Compound  Space group  Functional  Result
AgRhS₂  R3̄m, rhombohedral  PBEsol  volume of the conventional unit cell (hexagonal axes) 225.2 Å³; number of formula units Z 3; volume per atom 18.77 Å³
B2 TiBe  -  PBEsol  volume of the conventional unit cell (Z = 1) 24.54 Å³